Calculated properties

1. Sc3Ag2Ga3 (space group Cmcm): r2SCAN meta-GGA states at the Fermi level 0.58 per eV per atom
2. K2PdCl4(100)/Bi2Se3(0001) stack: r2SCAN+rVV10 with HSE06 band edges valence offset (film less substrate) -0.44 eV
3. ZrHg2Sb (space group #119): DFT (PBEsol) (remark: without LO-TO splitting) highest zone-center phonon 141 cm⁻¹
4. Gd2SnO4 (space group #62): r2SCAN+rVV10 (remark: the magnetic order is undecided) largest atomic moment 6.86 μB, magnetisation 0.00 T, lead of parallel spins over the best other order -4 meV per magnetic atom
5. Ag2NbF8 (space group #12): r2SCAN+rVV10 magnetic moment 0.09 μB per atom
6. LuIr3B2 (space group #191), (11-21) face, outermost layer Ir, subsurface LuIr2B2: r2SCAN meta-GGA work function 4.82 eV
7. chalcopyrite silver thioaluminate, W dopant on an Ag site, 1/8 substitution: HSE06 hybrid DFT lattice constant a 5.720 Å, lattice constant c 10.42 Å, mean distance from the doped site to its 4 nearest neighbours 2.522 Å, change in volume per atom -0.467 %
8. NaLa4S5 (space group #87): r2SCAN+U density 4.86 g/cm³, energy above competing phases 15 meV/atom, states at Fermi level 0.38 per eV per atom
9. Ba2SrSiO (space group P4/mmm): r2SCAN+rVV10 electrons per atom (filled shells, Ba 5p) 5.9, band centre from the Fermi level (filled shells, Ba 5p) -13.96 eV, electrons per atom (filled shells, Si 3p) 4.2, band centre from the Fermi level (filled shells, Si 3p) -1.13 eV, electrons per atom (filled shells, O 2p) 5.3, band centre from the Fermi level (filled shells, O 2p) -4.26 eV
10. Ca3Fe2(SeO3)6 (space group #167): r2SCAN+U effective density of valence states at 300 K 1.3e+21 per cm³, distance to the next valence band of its spin 0.00 eV, distance to the valence top of the other spin 0.01 eV
11. HfZr3Nb (space group #2): r2SCAN meta-GGA states at Fermi level with spin-orbit coupling 1.18 per eV per atom, cohesive energy with spin-orbit coupling 5.75 eV/atom
12. FeP2O7 (space group P21): HSE06 hybrid DFT calculated band gap 0.58 eV
13. ZrV3O9 (space group #9): HSE06 hybrid DFT calculated least direct gap 1.90 eV
14. Ca2CoTaO6 (space group #11): r2SCAN+U elastic constant (C44) 103 GPa, elastic constant (C55) 79.2 GPa, elastic constant (C66) 87.7 GPa, elastic constant (C15) 2.0 GPa, elastic constant (C25) -5.2 GPa, elastic constant (C35) 1.8 GPa
15. PdCrF6 (space group P-1): r2SCAN+U Neel temperature 93 K, mean field temperature 175 K, Curie Weiss temperature -63 K, magnon bandwidth 94 meV, fastest magnon speed 15 km/s, slowest magnon speed 4.4 km/s
16. Ba2Mo3O10 (space group #12): r2SCAN+U nearest neighbours (Mo–O) 1.78 Å, nearest neighbours (Ba–O) 2.73 Å